Simulation summary

* C6H11N2O4P (P-1, #2): HSE06 calculated direct band gap 5.06 eV, calculated band gap with SOC 4.86 eV